DFT results

Formula	Symmetry	Theory	Result
Bi$_{3}$Co	R32	r2SCAN+rVV10	cell volume V (hexagonal axes) 2412 Å³; number of atoms in the cell 84
CaF$_{2}$	P4$_{2}$/mnm	PBEsol	volume of the unit cell 94.04 Å³; number of atoms in the cell 6; volume per atom 15.67 Å³
TaLaON$_{2}$	I2$_{1}$2$_{1}$2$_{1}$	r2SCAN+rVV10	cell volume (Z = 4) 263.2 Å³
GeAsTe2	P4/mmm	r2SCAN+rVV10	unit cell volume (4 atoms) 102.4 Å³
Al$_{4}$CoTh	Cmcm	PBEsol	unit-cell volume (Z = 4) 422.5 Å³
Sc$_{5}$Sb	Cmmm	r2SCAN	unit cell volume 282.1 Å³; number of formula units Z 2
Cs$_{2}$GeF$_{4}$Br$_{2}$	I4/mmm	SevenNet-0 (machine-learned potential)	volume of the unit cell 536.6 Å³; number of atoms in the cell 18; volume per atom 29.81 Å³
RbNaLiH₃	#44	PBEsol	cell volume V 186.6 Å³; number of atoms in the cell 12
ZnHgSe$_{2}$	R3m	PBEsol	unit-cell volume (hexagonal axes) 306.8 Å³; number of atoms in the cell 12; volume per atom 25.57 Å³
Nb4AlSiC2	P-6m2	PBEsol	conventional cell volume (8 atoms) 111.9 Å³
Y$_{2}$LaO$_{4}$I	P4/mmm	mBEEF	conventional cell volume 155.4 Å³; number of formula units Z 1; volume per atom 19.42 Å³
Mo$_{3}$W	P2/m	r2SCAN	unit cell volume 62.85 Å³; number of atoms in the cell 4; volume per atom 15.71 Å³
RhCoGe$_{2}$	C2/m	r2SCAN	unit-cell volume (Z = 4) 228.8 Å³
NbVO5	Pmn21	rVV10	unit cell volume (14 atoms) 188.6 Å³
Sn$_{3}$BiLiTe$_{5}$	R3m	HSE06	unit cell volume (hexagonal axes) 942.6 Å³; number of formula units Z 3
Nb$_{4}$Co$_{2}$Ca$_{5}$O$_{18}$	Pc	r2SCAN+U	unit-cell volume 674.5 Å³; number of formula units Z 2
LiTiO2	R-3m	PBEsol	volume of the conventional unit cell (hexagonal axes) 130.8 Å³; number of atoms in the cell 12
MoLi$_{4}$Cs$_{2}$O$_{6}$	P-3m1	PBEsol	cell volume V (13 atoms) 168.0 Å³; volume per atom 12.93 Å³
C$_{12}$H$_{24}$N$_{2}$S$_{2}$	P-1	HSE06+D3(BJ)	unit cell volume 356.2 Å³; number of atoms in the cell 40
MoNbO$_{4}$	P2$_{1}$	r2SCAN	cell volume V (Z = 2) 136.9 Å³; volume per atom 11.41 Å³
Cr$_{23}$C$_{6}$	Fm-3m	r2SCAN	unit-cell volume (Z = 4) 1231 Å³; volume per atom 10.61 Å³
Pd$_{4}$RuTi$_{3}$	P4/mmm	r2SCAN	unit cell volume 120.2 Å³; number of formula units Z 1
Ba2TiO4	P21/c	vdW-DF3-opt2	cell volume V 491.4 Å³; number of formula units Z 4
NiFe$_{2}$	C2/m	PBEsol	volume of the unit cell (6 atoms) 66.70 Å³; volume per atom 11.12 Å³